compound; space group; case; theory; remark; result
C29H33BNO2P; P1; -; r2SCAN+rVV10; -; "me* (DOS) 3.3 mₑ; electron effective density of states (Nc) at 300 K 1.5e+20 cm⁻³; E_CB2 − E_CB1 0.11 eV; mh 16 mₑ; m*_DOS,h 11 mₑ; effective density of states for holes at T = 300 K 8.7e+20 cm⁻³"
intermetallic VAu2; Immm; for T = 300 K; DFT (r2SCAN); -; "50% thermal conductivity accumulation frequency 49 1/cm; 90% thermal conductivity accumulation frequency 86 1/cm"
sodium manganese tin telluride Na2MnSnTe4; P-4; -; hybrid DFT (HSE06); doubtful: it relaxed to a cell whose proportions differ from the given one's by over 8%; computed band gap 2.02 eV
AgAlSiO4; I-4; -; SG4; -; computed direct band gap 2.620 eV
Rh7Pt3; C2/m; -; DFT (r2SCAN); -; "L* 92; a* value 0.00; yellowness (b*) 3; CIELAB chroma 3"
mercury zinc selenide Hg2ZnSe3; Cc; Al in an interstitial position; a hydrogen-like model (on r2SCAN+rVV10's band mass); a hydrogen-like estimate; "donor level below the CBM 0.00 eV; deepest defect level measured from the nearest band edge 0.02 eV"
MgIn2HfO6; R3; -3% uniaxial strain along [11-20]; DFT (PBEsol); -; lowest zone-centre optic mode frequency (negative when imaginary) 118.1 1/cm
intermetallic Mg4AgZn2; R-3m; -; DFT (r2SCAN); -; "4d-projected local density of states at the Fermi level per eV per silver atom 0.034; 3d-projected local density of states at the Fermi level per eV per zinc atom 0.003"
intermetallic Ta2Nb3W; Cmmm; -; DFT (r2SCAN); -; "elastic tensor component C11 263 GPa; elastic tensor component C12 188 GPa; elastic tensor component C13 161 GPa; elastic tensor component C22 268 GPa; elastic tensor component C23 156 GPa; elastic tensor component C33 287 GPa"
Sn3ZrS3Se5; P3m1; -; rev-vdW-DF2; -; computed direct band gap 0.864 eV
BaCuSi2P3; P21/m; Si vacancy; r2SCAN with HSE06 band edges; further charges may be stable; emission FWHM at 300 K for electron capture in charge state +2 0.27 eV
Sc12RuIn3; P4/mmm; -; DFT (r2SCAN); -; "d ln M/d ln V 0.00; bulk modulus (K) 69.3 GPa"
Gd2S3-type Sc2O3; Pnma; conduction-band electrons; r2SCAN + spin-orbit coupling; -; "largest ratio of power factor to scattering time at 300 K 3.8 ×10¹⁰ W/(m K² s); largest ratio of power factor to scattering time at 600 K 10 ×10¹⁰ W/(m K² s); largest ratio of power factor to scattering time at 900 K 18 ×10¹⁰ W/(m K² s)"
Mo(110) on N-ended Ta2N(−12−11) (ε-Fe2N structure); -; -; r2SCAN+rVV10; -; "reversible work per unit area to separate the interface into two free surfaces 4.27 J/m²; Wad (capped at 2γ_metal) 4.27 J/m²; wetting angle 74 deg; equilibrium interface separation deq 1.48 Å"
sodium lead cerium selenide Na2PbCeSe4; P2/m; -; hybrid DFT (HSE06); -; "computed direct band gap 1.16 eV; computed Eg^SOC 0.95 eV; computed lowest direct energy gap with spin–orbit effects 1.04 eV"
magnesium gold oxide MgAuO2; P-1; -; DFT (r2SCAN); -; "average Bader charge of Mg 1.75 e; average Bader charge of Au 0.73 e; average Bader charge of O -1.24 e"
lanthanum iridium germanide LaIr2Ge2; I4/mmm; -; DFT (r2SCAN); -; "Re εr at 633 nm wavelength 7.5; Im(ε) at 633 nm 16"
intermetallic Ca3NiSn4; Pmmn; -; DFT (r2SCAN); -; "absorptive part of the interband relative permittivity at 0.5 eV 63; absorptive part of the interband relative permittivity at 0.75 eV 42; absorptive part of the interband relative permittivity at 1 eV 29; absorptive part of the interband relative permittivity at 1.25 eV 24; absorptive part of the interband relative permittivity at 1.5 eV 20; absorptive part of the interband relative permittivity at 2 eV 15"
lithium tantalum oxide Li2TaO3; Fddd; -; DFT (r2SCAN); -; "vibrational contribution to the free energy at 50 K 67 meV per atom; vibrational contribution to the free energy at 100 K 65 meV per atom; vibrational contribution to the free energy at 200 K 58 meV per atom; vibrational contribution to the free energy at 298 K 42 meV per atom; vibrational contribution to the free energy at 600 K -40 meV per atom; vibrational contribution to the free energy at 1000 K -205 meV per atom"
P-3m1 BaMg2Sb2(0001) on P4mm BaTiO3(100); -; -; r2SCAN+rVV10; -; "work per unit area to separate the interface into two free surfaces 1.33 J/m²; minimum atom–atom distance between film and substrate 2.04 Å; interface dipole (ID) -0.113 eV"
potassium vanadium oxide K5V3O10; P41212; -; DFT (r2SCAN); -; "energy above hull (E_hull) 0.0 meV per atom; cohesive energy 5.09 eV/atom; volumetric mass density 2.72 g/cm3"
Ba4YSbSe8; Cmmm; -; TASK; doubtful: the gap is so narrow that the bands may be inverted; electron band mass 0.33 mₑ
VS4At; P-1; -; r2SCAN+rVV10; -; "Vzz at the V nucleus -0.95 ×10²¹ V/m²; asymmetry parameter η of the V EFG tensor 0.49; V quadrupolar coupling constant CQ (absolute value) 1.20 MHz; highest V NQR frequency 0.251 MHz; Vzz at the At nucleus 201 ×10²¹ V/m²; asymmetry parameter η of the At EFG tensor 0.14"
Sr6Te3SeS2; C2/m; -; r2SCAN + spin-orbit coupling; -; undoped electrical conductivity over relaxation time at 900 K 7.1e-05 ×10¹⁸ per Ω m s